Q: What does DFT-r2SCAN give for Ba₃Ir₂Ga₃ (space group #63)?
A: The elastic constant C11 is 74.5 GPa, the elastic constant C12 is 29.6 GPa, the elastic constant C13 is 47.6 GPa, the elastic constant C22 is 38.0 GPa, the elastic constant C23 is 33.7 GPa and the elastic constant C33 is 85.9 GPa.

Task: estimate the DFT-HSE06 result for V₂Rh₂Ge₉ (space group #44).
Answer: formation energy per atom -0.21 eV per atom

Task: estimate the PET-MAD-S 1.6 (machine-learned potential) result for Ta2TiMoP4 (space group P3m1).
Answer: bulk modulus K 160 GPa

Q: What does DFT-r2SCAN give for TiSiGe (space group #43)?
A: The N(E) within ~0.2 eV of E_F is 0.345 states/eV per atom.

Task: estimate the DFT-r2SCAN result for NiAs-type MgTe (space group P63/mmc).
Answer: total energy per atom referenced to the zinc-blende (B3) structure 60.04 meV per atom

Q: What does PET-MAD-S 1.6 (machine-learned potential) give for ordered In₀.₆Ga₀.₄As₀.₂P₀.₈ (space group #160)?
A: The minimum optical phonon frequency ω_min at the Γ point (imaginary modes negative) is 38.91 1/cm, the mean κ_lat (T = 300 K) is 21.28 W/mK, the κ_lat ⊥ c at 300 K is 23.61 W/mK and the orientation-averaged phonon thermal conductivity at 300 K for isotopically pure material is 21.49 W/mK.

Task: estimate the DFT-r2SCAN result for NbVB₄ (space group #71).
Answer: total magnetic moment per atom 0.00 Bohr magnetons per atom

Q: What does r2SCAN+rVV10 give for the (100) surface of β-PbO (space group Pbcm) (ending in Pb over O)?
A: The outward relaxation of surface Pb atoms relative to the slab center is 0.02 angstrom.

Q: What does r2SCAN+rVV10 give for CaAgBiTe₃ (space group #11)?
A: The electron effective mass m_n* (density of states) is 0.66 m_e, the effective density of states at the conduction band edge at 300 K is 1.4e+19 cm⁻³, the energy separation between the two lowest conduction bands is 0.13 eV, the effective mass of a hole (m*_h) is 0.74 m_e, the valence band DOS mass is 2.0 m_e and the VB effective density of states at 300 K is 7e+19 cm⁻³.

Task: estimate the r2SCAN+U shifted to the HSE06 gap result for MgVP2O7 (space group C2).
Answer: photon energy hν at the 1 per micron onset of direct absorption 4.58 eV, calculated E_onset − E_g 0.36 eV, photon energy hν at the 10 per micron onset of direct absorption 7.99 eV, direct absorption coefficient at 589 nm 0.00 per μm and theoretical maximum power conversion efficiency of a 0.5 μm thick solar cell from direct absorption 0.0 %

Q: What does r2SCAN+U shifted to the HSE06 gap give for Li2CoP2O7 (space group C2/c)?
A: The zero-frequency electronic refractive index is 1.57, the high-frequency dielectric constant is 2.46, the real refractive index (589 nm) is 1.58, the long-wavelength birefringence is 0.012, the birefringence at 589 nm is 0.012 and the Abbe number (ν_d) is 60.

Task: estimate the DFT-r2SCAN result for CsHgPd2F8 (space group P-1).
Answer: electron effective mass m* 46.00 m_e

Q: What does DFT-r2SCAN give for Ca₄Ti₃O₁₀ (space group #139) (remark: has imaginary modes)?
A: The frequency of the most unstable phonon mode is -205 1/cm, the maximum phonon wavenumber is 893 1/cm and the highest zone-center longitudinal optical phonon frequency is 830 1/cm.

Task: estimate the DFT-r2SCAN result for ordered In₀.₅Al₀.₅N (space group #26).
Answer: root mean square displacement (RMSD) of In along the crystallographic a axis at 298 K 0.063 angstrom, rms vibrational amplitude of In in the b direction at 298 K 0.063 angstrom, rms thermal displacement of In atoms parallel to c at 298 K 0.067 angstrom, root mean square displacement (RMSD) of Al along the crystallographic a axis at 298 K 0.062 angstrom, rms vibrational amplitude of Al in the b direction at 298 K 0.060 angstrom and rms thermal displacement of Al atoms parallel to c at 298 K 0.061 angstrom

Q: What does r2SCAN shifted to the HSE06 gap give for RbLiHfS3 (space group Cmcm)?
A: The a-axis refractive index at 589 nm is 2.67, the refractive index n_b at 589 nm is 2.30 and the refractive index at 589 nm for light polarized along c is 2.56.

Task: estimate the DFT-r2SCAN result for Ti4C2ON (space group R-3m).
Answer: ε′(633 nm) -1.6 and absorptive part ε_2 of the complex permittivity for 633 nm light 4.8

Q: What does DFT-HSE06 give for Li₃TiV₃O₈ (space group #12)?
A: The calculated smallest direct gap is 2.77 eV.

Q: What does DFT-r2SCAN give for Ba₁₁(CN₂)₂N₆ (space group #136)?
A: The mean Bader charge on barium atoms is 1.31 e, the mean Bader charge on carbon atoms is 1.58 e and the mean Bader charge on nitrogen atoms is -1.76 e.

Q: What does DFT-r2SCAN give for Sr₂Rh₃Ga (space group #166)?
A: The DOS at E_F is 0.40 per eV per atom.

Q: What does r2SCAN with spin–orbit coupling give for free carriers (electrons) in germanium triphosphide (space group #166) (remark: The undoped crystal's own electrons and holes change the coefficient by 10 μV/K or more up to 10²¹ per cm³ at 300 K, up to 10²¹ at 600 K and up to 10²¹ at 900 K, and the second set's often at heavier doping and lower temperature too. Those values, of which some even have their sign reversed, hang on the overlap, and on giving electrons and holes the same relaxation time. r2SCAN can close a real gap. HSE06 gives these bands no gap)?
A: The thermopower S with 1e+18 carriers/cm³ at 300 K is 3 μV/K, the thermopower S with 1e+19 carriers/cm³ at 300 K is 3 μV/K, the thermopower S with 1e+20 carriers/cm³ at 300 K is 3 μV/K and the thermopower S with 1e+21 carriers/cm³ at 300 K is 4 μV/K.

Q: What does r2SCAN+rVV10 give for PbSn₃Se₄ (space group #6)?
A: The density is 6.62 g/cm3, the formation energy with respect to competing phases is 9 meV per atom and the E_coh per atom is 3.56 eV per atom.

Q: What does DFT-r2SCAN give for TiNiIrSn (space group #119)?
A: The density is 11.47 g/cm3, the average nearest-neighbor distance ⟨d_NN⟩ is 2.720 angstrom, the a-axis lattice constant is 4.132 angstrom, the unit cell dimension c is 7.079 angstrom and the Ni-site bond length averaged over the 12 nearest neighbours is 2.788 angstrom.

Q: What does DFT-r2SCAN give for the (001) surface plane of KLa₄AlTi₂O₁₂ (space group #123) (remark: may be polar)?
A: The γ_surf is 1.70 J/m².

Q: What does DFT-r2SCAN give for Zr₃Fe₈Zn (space group #160)?
A: The shear modulus of elasticity is 67.3 GPa, the elastic modulus (E) is 172 GPa, the Poisson's ratio is 0.28, the density is 7.60 g/cm3, the bulk modulus of elasticity is 129 GPa and the A^U is 0.43.

Task: estimate the DFT-r2SCAN result for Zr₂Ti₂Co (space group #12).
Answer: EFG tensor eigenvalue V_zz for Co 5.86 ×10²¹ V/m², quadrupole asymmetry parameter for cobalt 0.98, Co quadrupolar coupling magnitude 59.5 MHz and max. NQR freq. (Co) 11.4 MHz

Q: What does DFT-r2SCAN give for La₂RhGa₄Sn₂ (space group #139)?
A: The 4s orbital population per Ga atom (occupied states) is 1.2, the mean energy of the filled gallium 4s states measured from the Fermi level is -6.26 eV, the 4p orbital population per Ga atom (occupied states) is 1.9, the mean energy of the filled gallium 4p states measured from the Fermi level is -3.15 eV, the 5s orbital population per Sn atom (occupied states) is 1.2 and the mean energy of the filled tin 5s states measured from the Fermi level is -7.75 eV.

Task: estimate the DFT-r2SCAN result for Zr₂VZnN (space group #123).
Answer: EFG tensor eigenvalue V_zz for Zr -12.2 ×10²¹ V/m², quadrupole asymmetry parameter for zirconium 0.48, Zr quadrupolar coupling magnitude 52.0 MHz, max. NQR freq. (Zr) 15.0 MHz, EFG tensor eigenvalue V_zz for V -11.8 ×10²¹ V/m² and quadrupole asymmetry parameter for vanadium 0.00

Task: estimate the PBEsol+U result for copper pyrovanadate (space group #43) (remark: signs depend on the cell's orientation).
Answer: piezoelectric constant e15 0.22 C/m2, piezoelectric constant e24 0.08 C/m2, piezoelectric constant e31 0.13 C/m2, piezoelectric constant e32 0.63 C/m2 and piezoelectric constant e33 0.51 C/m2

Task: estimate the r2SCAN+U result for RbMnCrF₆ (space group #149).
Answer: electron effective mass m_n* (density of states) 12 m_e, effective density of states at the conduction band edge at 300 K 1e+21 cm⁻³, energy separation to the next conduction band of the same spin 0.02 eV, opposite-spin CB edge relative to the overall CB minimum 0.91 eV, valence band DOS mass 30 m_e and VB effective density of states at 300 K 4.2e+21 cm⁻³

Q: What does DFT-r2SCAN give for the (111) surface plane of thortveitite-type erbium disilicate (O-terminated, with ErO beneath)?
A: The outward relaxation of surface O atoms relative to the slab center is -0.26 angstrom.

Task: estimate the PET-OMat-S (machine-learned potential) result for a neutral Ni vacancy defect (v_Ni) in Rb₂Co₂NiS₄ (space group #69) (36-atom cell, from the pure elements).
Answer: E_form 1.72 eV

Task: estimate the DFT-r2SCAN result for Pd6CuAs (space group I4/mmm).
Answer: ε′(633 nm) -6.6 and absorptive part ε_2 of the complex permittivity for 633 nm light 18